At the PET-OMat-S (machine-learned potential) level, tetragonal Ti₃CoRh₂ (P4/mmm) shows a unit-cell volume (Z = 1) of 86.31 Å³. According to LDA, cubic Na₂PdF₆ (Fm3̄m) has a unit-cell volume (36 atoms) of 424.1 Å³ and a volume per atom of 11.78 Å³. At the HSE06 level, orthorhombic YMn₂O₅ (Pbam) shows a unit-cell volume of 347.2 Å³ and a number of formula units Z of 4. According to PET-OMat-S (machine-learned potential), YRuPt (Imma) has a unit-cell volume (12 atoms) of 220.7 Å³ and a volume per atom of 18.39 Å³.